compound & symmetry & functional & remark & result \\
\hline
MgCdZn2S4 & R3m & WC & - & computed band gap Eg 1.52 eV \\
Cs2SnCl3Br & I4mm & DFT (PBEsol) & without LO-TO splitting & highest phonon wavenumber at q = 0 (without LO–TO splitting) 171 cm-1 \\